| crystal | space group | method | remark | formation enthalpy [eV per atom] |
|---|---|---|---|---|
| CdK$_{2}$Cs$_{2}$P$_{2}$ | R-3m | PBEsol+D3(BJ) | doubtful: it includes the strain energy of another functional's geometry | -0.32 |